DFT results

According to r2SCAN meta-GGA, Bi2Cs2Pt in Cmcm has a cell volume per atom of 42.0 Å³/atom. According to r2SCAN meta-GGA, Nb4FeCu in P4/nbm (1 + 1 superlattice) has a cell volume per atom of 15.7 Å³/atom.